First-principles data

Compound; Symmetry; Case; Functional; Remark; Result
VO(PO4); P4/n; S on O's site, site 2c at 0.25 0.25 0.75, in the growth that favours it most; r2SCAN+rVV10 with HSE06 band edges; -; "formation energy with Fermi level at valence band top (charge +4) -2.47 eV; formation energy with Fermi level at valence band top (charge +2) 0.42 eV; formation energy with Fermi level at valence band top (charge +1) 1.43 eV; formation energy with Fermi level at valence band top (charge 0) 2.44 eV"
A-type Dy2O3; -; point defect S_O, site 1a at 0 0 0, in the growth that favours it most; r2SCAN with HSE06 band edges; further charges may be stable; formation energy with Fermi level at valence band top (charge 0) 1.37 eV